At the DFT-r2SCAN level, ZrMn4Al8 (I4/mmm) shows a shortest Mn–Al distance of 2.54 Å and a shortest Zr–Al distance of 2.93 Å.
At the DFT-r2SCAN level, CoNiPt4 (P4/mmm) shows a shortest Ni–Pt distance of 2.60 Å and a shortest Co–Pt distance of 2.63 Å.
At the DFT-r2SCAN level, Cu2SrS2 (Pnma) shows a shortest Cu–S distance of 2.33 Å and a shortest Sr–S distance of 2.95 Å.
According to DFT-r2SCAN, La2FeIrSi4 (Amm2) has a shortest Fe–Si distance of 2.34 Å, a shortest Ir–Si distance of 2.35 Å, a Si–Si nearest-neighbor distance of 2.41 Å and a shortest La–Si distance of 3.15 Å.
At the r2SCAN+rVV10 level, UO2I (Cmcm) shows a shortest U–O distance of 2.06 Å and a shortest U–I distance of 3.17 Å.
According to DFT-r2SCAN, CuAuF6 (R-3) has a shortest Cu–F distance of 1.91 Å and a shortest Au–F distance of 2.05 Å.
According to DFT-r2SCAN, GaCo3La3 (Cmcm) has a Co–Co nearest-neighbor distance of 2.32 Å, a shortest Co–Ga distance of 2.51 Å and a shortest La–Co distance of 2.86 Å.
According to DFT-r2SCAN, AlScK2O4 (I-4) has a shortest Al–O distance of 1.77 Å, a shortest Sc–O distance of 1.97 Å and a shortest K–O distance of 2.71 Å.